At the PBEsol, harmonic level, WIr [P2/m] shows a ratio of upper to lower edge frequency of the lowest phonon band gap (PBEsol, 1 if no gap) of 1, a PBEsol zero-point energy of 27.9 meV atom⁻¹ and a vibrational entropy at 298 K (PBEsol) of 69.2 J/(mol K). According to PBEsol, harmonic, K3Au3Sb2 [R-3m] has a ratio of upper to lower edge frequency of the lowest phonon band gap (PBEsol, 1 if no gap) of 1, a PBEsol zero-point energy of 16.6 meV atom⁻¹ and a vibrational entropy at 298 K (PBEsol) of 404.8 J/(mol K). At the PBEsol, harmonic level, ThSe [Fm-3m] shows a ratio of upper to lower edge frequency of the lowest phonon band gap (PBEsol, 1 if no gap) of 1.93, a PBEsol zero-point energy of 24.6 meV atom⁻¹ and a vibrational entropy at 298 K (PBEsol) of 81.0 J/(mol K). According to PBEsol, harmonic, Nd2Ir2O7 [Fd-3m] has a ratio of upper to lower edge frequency of the lowest phonon band gap (PBEsol, 1 if no gap) of 1, a PBEsol zero-point energy of 63.7 meV atom⁻¹ and a vibrational entropy at 298 K (PBEsol) of 230 J/(mol K).